Formula & Space group & Method & Slope of ln(magnetic moment) vs. ln(volume) & Bulk modulus of elasticity [GPa] \\
\hline
Ba5Pd2Sb & I4/mcm & r²SCAN & 2.24 & 25.0 \\